Simulation summary

cobalt sulfoantimonide in P2_13 was studied in PBEsol, with HSE06's band energies, where its momentum scattering time of holes equals 77 fs, its μp along the axis of maximum hole mobility, from full matrix elements equals 320 cm²/(V s), its absolute value of the Seebeck coefficient S at p = 10¹⁸ cm⁻³ (p-type, same model) equals 480 μV K⁻¹, its hole DOS effective mass from the HSE06 band structure equals 1.55 m₀, its μ(m*_DOS/m0)^(3/2) for electrons equals 240 cm²/(V s) and its product of the hole mobility and the 3/2 power of the relative DOS effective mass equals 620 cm²/(V s).